DFT results

formula  space group  case  functional  remark  result
Li2CN2  I4/mmm, tetragonal  vanadium-for-Li substitution  r²SCAN with HSE06 band edges  -  no. of unpaired e⁻ (charge +2) 2; no. of unpaired e⁻ (charge +1) 3; no. of unpaired e⁻ (charge -1) 3; no. of unpaired e⁻ (charge -2) 2
HfBaN2  P4/nmm, tetragonal  Hf monovacancy (V_Hf)  r²SCAN with HSE06 band edges  -  no. of unpaired e⁻ (charge +2) 0.00; no. of unpaired e⁻ (charge +1) 1; no. of unpaired e⁻ (charge -3) 1; no. of unpaired e⁻ (charge -4) 0.00
AgBaP3O9  P212121, orthorhombic  N-for-O substitution (N_O), site 4a at 0.08 0.4 0.77  r²SCAN with HSE06 band edges  further charges may be stable  no. of unpaired e⁻ (charge 0) 1; no. of unpaired e⁻ (charge -1) 0.00
CuBO2  I-42d, tetragonal  Ni-for-Cu substitution (Ni_Cu)  r²SCAN with HSE06 band edges  -  no. of unpaired e⁻ (charge +1) 2; no. of unpaired e⁻ (charge 0) 1